Sc5Bi4Se (I4/mmm) by DFT (r2SCAN) -> conventional cell volume 517.0 Å³, number of formula units Z 2
FeF3 (Cmcm, No. 63) by r2SCAN+U -> conventional cell volume (32 atoms) 426.6 Å³
BaLiSF (P4/nmm, No. 129) by DFT (r2SCAN) -> conventional cell volume (Z = 2) 159.3 Å³, volume per atom 19.91 Å³
AgCs2AlF6 (Fm-3m) by hybrid DFT (HSE06) -> conventional cell volume (40 atoms) 676.2 Å³
Pb4Zr3TiO12 (I4mm) by r2SCANh -> conventional cell volume (40 atoms) 564.0 Å³
GaFe2PrSb (I4mm, No. 107) by SevenNet-l3i5 (machine-learned potential) (remark: doubtful: it relaxed to a cell whose proportions differ from the given one's by over 8%) -> conventional cell volume 188.7 Å³, number of atoms in the cell 10
CoPSe (P21/c, No. 14) by SOGGA11 -> conventional cell volume 178.0 Å³, number of atoms in the cell 12
Mg4Au (I4/mmm, No. 139) by PET-MAD-S 1.6 (machine-learned potential) (remark: doubtful: it relaxed to a cell whose proportions differ from the given one's by over 8%) -> conventional cell volume (10 atoms) 201.0 Å³
VInO3 (Pnma, No. 62) by DFT (PBEsol) -> conventional cell volume (Z = 4) 213.0 Å³, volume per atom 10.65 Å³
C14H14Cl4O (P-1, No. 2) by r2SCAN+rVV10 -> conventional cell volume 645.5 Å³, number of atoms in the cell 66
VN (P63mc, No. 186) by optB88-vdW -> conventional cell volume 43.26 Å³, number of atoms in the cell 4
TaVO5 (Pmc21) by PW91 -> conventional cell volume 221.0 Å³, number of formula units Z 2
hexagonal C40 TiSi2 by rVV10 -> conventional cell volume (Z = 3) 128.7 Å³
TaTiW3 (I4mm) by SevenNet-l3i5 (machine-learned potential) -> conventional cell volume (Z = 2) 164.4 Å³
BiAgOTe (P4/nmm, No. 129) by MACE-MPA-0 (machine-learned potential) -> conventional cell volume (Z = 2) 174.9 Å³
3C-SiC by DFT (PBE) -> conventional cell volume (Z = 4) 83.99 Å³